Computed values

Within DFT-r2SCAN, InCrO4F in C2/m is found to have a formation energy from the elements of -1.97 eV per atom. Ba4Sb6O19 in I23 was studied in DFT-r2SCAN, where its 2p orbital population per O atom (occupied states) equals 5.1 and its centre of gravity of the occupied O 2p states with respect to the top of the valence band equals -2.99 eV. Al5RhPt2 in P3m1 was studied in DFT-PBEsol, where its computed bandgap energy equals 0.00 eV. Within r2SCAN with HSE06 band edges, S on O's site in MgO2 in Pa-3 (in equilibrium with the phases into which the crystal would decompose) (remark: further charges may be stable) is found to have a formation energy at the VBM for charge state +1 of 6.04 eV and a formation energy at the VBM for charge state 0 of 7.51 eV. Within r2SCAN+rVV10 shifted to the HSE06 gap, C14H14BrNO3 in P-1 is found to have a threshold energy for direct absorption of 1 per micrometer of 3.43 eV, a computed onset energy in excess of the band gap E_g of 0.05 eV, a threshold energy for direct absorption of 10 per micrometer of 3.48 eV, a coefficient of direct absorption for 589 nm light of 0.00 per μm and a photovoltaic efficiency limit of a 0.5 μm film from direct optical transitions of 1.5 %. Ca2Au5Ge2 in P4/mmm was studied in DFT-r2SCAN, where its volume-normalised absorption cross-section of a small spherical particle in water over 400–700 nm equals 18 μm²/μm³ and its volume-normalised absorption cross-section of a small spherical particle in water over 700–1350 nm equals 5.0 μm²/μm³. Y3PSb2 in P-3m1 ((0001) in-plane biaxial strain of -0.75%) was studied in PET-OMAD-S (machine-learned potential), where its strain-induced change in total energy equals 0.933 meV/atom and its mean biaxial stress (tension positive) equals -0.755 GPa. YPdZnGe2 in I-4m2 was studied in DFT-r2SCAN, where its average Bader volume per Y atom equals 16.1 Å3, its average Bader volume per Pd atom equals 19.9 Å3, its average Bader volume per Zn atom equals 13.8 Å3 and its average Bader volume per Ge atom equals 20.0 Å3.